First-principles data

Compound, Space group, experiment, Method, Theoretical band-gap energy [eV]
zinc-blende BP, F-43m, band gap = 2.0 eV (298 K), PBE+D2, 1.2